r2SCAN meta-GGA predicts that Cr23C6 (Fm-3m) has a mean Bader basin volume (Cr) of 10.8 Å³ and a mean Bader basin volume (C) of 10.0 Å³.